At the r2SCAN level, orthorhombic tungsten diphosphide shows an Im ε_inter at ħω = 3 eV of 14 and an Im ε_inter at ħω = 5 eV of 20.
According to r2SCAN, orthorhombic LaRhGa2Si (Imm2) has an Im ε_inter at ħω = 3 eV of 12 and an Im ε_inter at ħω = 5 eV of 11.
At the r2SCAN level, monoclinic Mg2ZnAl2 (C2/c) shows an Im ε_inter at ħω = 0.5 eV of 124, an Im ε_inter at ħω = 0.75 eV of 101, an Im ε_inter at ħω = 1 eV of 87, an Im ε_inter at ħω = 1.25 eV of 62, an Im ε_inter at ħω = 1.5 eV of 44 and an Im ε_inter at ħω = 2 eV of 29.
According to r2SCAN, orthorhombic Nb3Co4B7 (Cmcm) has an Im ε_inter at ħω = 0.5 eV of 80, an Im ε_inter at ħω = 0.75 eV of 52, an Im ε_inter at ħω = 1 eV of 43, an Im ε_inter at ħω = 1.25 eV of 34, an Im ε_inter at ħω = 1.5 eV of 31 and an Im ε_inter at ħω = 2 eV of 23.
At the r2SCAN level, rhombohedral Mg2Zn3Al (R-3m) shows an Im ε_inter at ħω = 3 eV of 9.5 and an Im ε_inter at ħω = 5 eV of 1.9.
At the r2SCAN level, tetragonal Pd4Pt5Al4 (I4/m) shows an Im ε_inter at ħω = 3 eV of 10 and an Im ε_inter at ħω = 5 eV of 6.0.
At the r2SCAN level, tetragonal LaNiRhSbP (P4/nmm) shows an Im ε_inter at ħω = 0.5 eV of 39, an Im ε_inter at ħω = 0.75 eV of 35, an Im ε_inter at ħω = 1 eV of 43, an Im ε_inter at ħω = 1.25 eV of 26, an Im ε_inter at ħω = 1.5 eV of 20 and an Im ε_inter at ħω = 2 eV of 19.
According to r2SCAN, cubic NaBa2OsO6 (Fm-3m) has an Im ε_inter at ħω = 0.5 eV of 1.7, an Im ε_inter at ħω = 0.75 eV of 0.14, an Im ε_inter at ħω = 1 eV of 0.00, an Im ε_inter at ħω = 1.25 eV of 0.00, an Im ε_inter at ħω = 1.5 eV of 0.00 and an Im ε_inter at ħω = 2 eV of 0.43.
According to r2SCAN, orthorhombic Au4Ga4Sn3 (Immm) has an Im ε_inter at ħω = 3 eV of 9.4 and an Im ε_inter at ħω = 5 eV of 4.0.
According to r2SCAN+rVV10, cubic Ba4Sb3 (I-43d) has an Im ε_inter at ħω = 3 eV of 6.2 and an Im ε_inter at ħω = 5 eV of 8.0.
At the r2SCAN+rVV10 level, tetragonal BaCuAgSb2 (I-4m2) shows an Im ε_inter at ħω = 3 eV of 11 and an Im ε_inter at ħω = 5 eV of 6.6.
According to r2SCAN, hexagonal Ti4SiC2Sb (P-6m2) has an Im ε_inter at ħω = 0.5 eV of 49, an Im ε_inter at ħω = 0.75 eV of 36, an Im ε_inter at ħω = 1 eV of 36, an Im ε_inter at ħω = 1.25 eV of 21, an Im ε_inter at ħω = 1.5 eV of 17 and an Im ε_inter at ħω = 2 eV of 17.
According to r2SCAN, cubic YbMgCd2 (Fm-3m) has an Im ε_inter at ħω = 0.5 eV of 152, an Im ε_inter at ħω = 0.75 eV of 63, an Im ε_inter at ħω = 1 eV of 41, an Im ε_inter at ħω = 1.25 eV of 26, an Im ε_inter at ħω = 1.5 eV of 16 and an Im ε_inter at ħω = 2 eV of 16.
At the r2SCAN level, orthorhombic Sc2Ni2Cu (Immm) shows an Im ε_inter at ħω = 0.5 eV of 76, an Im ε_inter at ħω = 0.75 eV of 45, an Im ε_inter at ħω = 1 eV of 33, an Im ε_inter at ħω = 1.25 eV of 25, an Im ε_inter at ħω = 1.5 eV of 22 and an Im ε_inter at ħω = 2 eV of 21.
According to r2SCAN, tetragonal Ba2MgPt4Sn3 (P-4m2) has an Im ε_inter at ħω = 3 eV of 8.1 and an Im ε_inter at ħω = 5 eV of 6.2.
At the r2SCAN level, trigonal Mg3Pd2Zn2Ga4 (P-3m1) shows an Im ε_inter at ħω = 0.5 eV of 105, an Im ε_inter at ħω = 0.75 eV of 63, an Im ε_inter at ħω = 1 eV of 40, an Im ε_inter at ħω = 1.25 eV of 24, an Im ε_inter at ħω = 1.5 eV of 19 and an Im ε_inter at ħω = 2 eV of 13.
At the r2SCAN level, Sr5Al4 (C2/m) shows an Im ε_inter at ħω = 0.5 eV of 44, an Im ε_inter at ħω = 0.75 eV of 24, an Im ε_inter at ħω = 1 eV of 24, an Im ε_inter at ħω = 1.25 eV of 18, an Im ε_inter at ħω = 1.5 eV of 20 and an Im ε_inter at ħω = 2 eV of 13.
At the r2SCAN level, orthorhombic Sc3CS2 (Immm) shows an Im ε_inter at ħω = 3 eV of 7.5 and an Im ε_inter at ħω = 5 eV of 7.5.
According to r2SCAN, orthorhombic NiCu3 (Pnma) has an Im ε_inter at ħω = 0.5 eV of 46, an Im ε_inter at ħω = 0.75 eV of 40, an Im ε_inter at ħω = 1 eV of 35, an Im ε_inter at ħω = 1.25 eV of 35, an Im ε_inter at ħω = 1.5 eV of 29 and an Im ε_inter at ħω = 2 eV of 19.
According to r2SCAN, monoclinic SrCuAu11 (C2/m) has an Im ε_inter at ħω = 3 eV of 8.3 and an Im ε_inter at ħω = 5 eV of 5.1.
At the r2SCAN level, tetragonal TiRh6Ga (P4/mmm) shows an Im ε_inter at ħω = 0.5 eV of 86, an Im ε_inter at ħω = 0.75 eV of 64, an Im ε_inter at ħω = 1 eV of 63, an Im ε_inter at ħω = 1.25 eV of 54, an Im ε_inter at ħω = 1.5 eV of 54 and an Im ε_inter at ħω = 2 eV of 39.
At the r2SCAN level, La2PdZn3Ge4 (P-4m2) shows an Im ε_inter at ħω = 3 eV of 13 and an Im ε_inter at ħω = 5 eV of 9.0.
At the r2SCAN level, hexagonal EuCuSb (P63/mmc) shows an Im ε_inter at ħω = 3 eV of 8.9 and an Im ε_inter at ħω = 5 eV of 7.4.
According to r2SCAN, TaRh6Ga5 (Cmmm) has an Im ε_inter at ħω = 0.5 eV of 25, an Im ε_inter at ħω = 0.75 eV of 20, an Im ε_inter at ħω = 1 eV of 26, an Im ε_inter at ħω = 1.25 eV of 24, an Im ε_inter at ħω = 1.5 eV of 18 and an Im ε_inter at ħω = 2 eV of 17.
At the r2SCAN+rVV10 level, La5Bi4S (Immm) shows an Im ε_inter at ħω = 0.5 eV of 6.2, an Im ε_inter at ħω = 0.75 eV of 2.5, an Im ε_inter at ħω = 1 eV of 2.5, an Im ε_inter at ħω = 1.25 eV of 6.3, an Im ε_inter at ħω = 1.5 eV of 8.6 and an Im ε_inter at ħω = 2 eV of 9.3.
According to r2SCAN, tetragonal UZrRh6 (P4/mmm) has an Im ε_inter at ħω = 0.5 eV of 43, an Im ε_inter at ħω = 0.75 eV of 42, an Im ε_inter at ħω = 1 eV of 46, an Im ε_inter at ħω = 1.25 eV of 44, an Im ε_inter at ħω = 1.5 eV of 35 and an Im ε_inter at ħω = 2 eV of 20.
According to r2SCAN, monoclinic La3Pd4Al2 (C2/m) has an Im ε_inter at ħω = 0.5 eV of 92, an Im ε_inter at ħω = 0.75 eV of 51, an Im ε_inter at ħω = 1 eV of 35, an Im ε_inter at ħω = 1.25 eV of 27, an Im ε_inter at ħω = 1.5 eV of 22 and an Im ε_inter at ħω = 2 eV of 12.
At the r2SCAN level, tetragonal CoCuZnGa (P4mm) shows an Im ε_inter at ħω = 3 eV of 13 and an Im ε_inter at ħω = 5 eV of 10.
At the r2SCAN level, orthorhombic Hf4Al11Si (Pmmm) shows an Im ε_inter at ħω = 0.5 eV of 38, an Im ε_inter at ħω = 0.75 eV of 27, an Im ε_inter at ħω = 1 eV of 30, an Im ε_inter at ħω = 1.25 eV of 28, an Im ε_inter at ħω = 1.5 eV of 32 and an Im ε_inter at ħω = 2 eV of 31.
According to r2SCAN, MgAg2Zn (P4/mmm) has an Im ε_inter at ħω = 3 eV of 7.8 and an Im ε_inter at ħω = 5 eV of 2.7.
At the r2SCAN level, rhombohedral Zn6P5 (R-3c) shows an Im ε_inter at ħω = 3 eV of 14 and an Im ε_inter at ħω = 5 eV of 13.
According to r2SCAN, Sc2SiSb (Cmcm) has an Im ε_inter at ħω = 0.5 eV of 37, an Im ε_inter at ħω = 0.75 eV of 27, an Im ε_inter at ħω = 1 eV of 25, an Im ε_inter at ħω = 1.25 eV of 18, an Im ε_inter at ħω = 1.5 eV of 15 and an Im ε_inter at ħω = 2 eV of 16.